Simulation summary

## tetragonal MnCoSb (P4/nmm, tetragonal)
r2SCAN results
real part of the relative permittivity at 633 nm: 2.7
optical dielectric constant (imaginary part, 633 nm): 15

## tetragonal YZrAs (P4/nmm, tetragonal)
r2SCAN results
formation energy: -1.1 eV per atom

## orthorhombic Nb3Ir2PdZnIn2 (Amm2, orthorhombic)
r2SCAN results
formation energy: -0.4 eV per atom

## Zr2FeIr (Fm-3m)
r2SCAN results
saturation magnetic polarisation J_s: 0.19 T
spin polarisation P(E_F): 72 %

## tetragonal ErAgTe2 (P-421m, tetragonal)
r2SCAN+rVV10 results
per-axis rms displacement of Ag atoms from equilibrium at 298 K: 0.157 Å
per-axis rms displacement of Er atoms from equilibrium at 298 K: 0.105 Å
per-axis rms displacement of Te atoms from equilibrium at 298 K: 0.107 Å

## CoNiGa2 (P4/mmm), P4/mmm order with 11% unlike pairs
MVS results
remark: doubtful
electronic density of states near the Fermi level (within about 0.4 eV): 0.483 states/eV per atom
spin polarization P close to the Fermi level: 5.79 %
largest on-site spin moment: 0.727 μ_B

## cubic Fr2KYAt6 (Fm-3m, cubic)
r2SCAN+rVV10 results
number of 3p electrons per potassium atom in filled states: 6.0
potassium 3p band centre (filled states only, valence band top at zero): -13.03 eV
number of 4d electrons per yttrium atom in filled states: 1.8
yttrium 4d band centre (filled states only, valence band top at zero): -1.97 eV
number of 6p electrons per astatine atom in filled states: 5.5
astatine 6p band centre (filled states only, valence band top at zero): -1.14 eV

## Th2NAsO (P3m1), +1.5% biaxial strain in the (0001) plane
r2SCAN+D3(BJ)-ATM results
remark: without LO-TO splitting
highest phonon wavenumber at q = 0 (without LO–TO splitting): 497 cm-1